Compound & Symmetry & Method & Band gap by PBEsol+U+V [eV] \\
\hline
MnSO4·H2O & C2 & PBEsol+U+V (U and V by linear response) & 4.78 \\